{"compound": "ScS2", "space_group": "C2/m", "method": "MS0", "volume [Å³ per atom]": 20}
{"compound": "orthorhombic Rb₂EuI₄", "space_group": "Pbam", "method": "r²SCAN+rVV10", "quadrupole coupling size (Eu) [MHz]": 142, "highest NQR line (Eu) [MHz]": 38.7}
{"compound": "orthorhombic RhNiAgAl₃", "space_group": "Amm2", "method": "SCAN", "remark": "doubtful: it includes the strain energy of another functional's geometry", "formation energy [eV per atom]": -0.7}
{"compound": "monoclinic Mg₂TiO₄", "space_group": "Cm", "method": "DFT-r2SCAN", "density [g/cm³]": 3.61, "energy above competing phases [meV/atom]": 152, "cohesive energy [eV/atom]": 5.79, "observed": "Mg2TiO4 (Fd-3m): density = 3.52 g/cm³ (single crystal, synthetic octahedral crystals, specific gravity)"}
{"compound": "lonsdaleite Si", "system": "substitutional vanadium impurity, 1 in 36", "method": "DFT-r2SCAN", "remark": "doubtful: it includes the strain energy of another functional's geometry", "substitution energy [eV]": 2.8}
{"compound": "tetragonal TaVCo₄Mo₂", "space_group": "P-4m2", "method": "PET-OMat-S (machine-learned potential)", "elastic constant C44 [GPa]": 91.17, "Poisson's ratio (Hill average)": 0.375, "longitudinal speed of sound in a polycrystal [km/s]": 5.053, "transverse speed of sound in a polycrystal [km/s]": 2.260, "elastic Debye temperature [K]": 322.4}
{"compound": "orthorhombic InSBr", "space_group": "Pbca", "method": "DFT-HSE06", "calculated least direct gap [eV]": 3.24, "density [g/cm³]": 3.51, "energy above competing phases [meV/atom]": 21}
{"compound": "Mg2Ir5GaB2", "space_group": "P4/mbm", "system": "(110) surface, ending in 2 Ga over MgIr2 and, on the other side, ending in MgIr2 over B", "method": "DFT-r2SCAN", "mean surface energy [J/m²]": 2.09, "mean tensile surface stress averaged over directions [N/m]": 2.3}
{"compound": "Ba2TmInSe5", "space_group": "Cmc21", "method": "r²SCAN+rVV10", "mean on site force constant (Ba) [N/m]": 70, "mean on site force constant (Tm) [N/m]": 117, "mean on site force constant (In) [N/m]": 141, "mean on site force constant (Se) [N/m]": 92}
{"compound": "monoclinic Sr₃CaTi₄O₁₂", "space_group": "C2", "system": "hole-type charge carriers", "method": "HSE06 with spin–orbit coupling", "Seebeck coefficient at 300 K (doping 1e+18 per cm³) [μV/K]": 721, "Seebeck coefficient at 300 K (doping 1e+19 per cm³) [μV/K]": 523, "Seebeck coefficient at 300 K (doping 1e+20 per cm³) [μV/K]": 328, "Seebeck coefficient at 300 K (doping 1e+21 per cm³) [μV/K]": 149}
{"compound": "tetragonal MnNiIr₂", "space_group": "I4/mmm", "method": "DFT-r2SCAN", "wavelength (dip in reflectance) [nm]": 490, "reflectance (dip in reflectance) [%]": 63}
{"compound": "tetragonal Cs₂Li₄Br₅Cl", "space_group": "I-42m", "system": "+3.6% shear strain between [100] and [001]", "method": "DFT-HSE06", "calculated band gap [eV]": 5.9}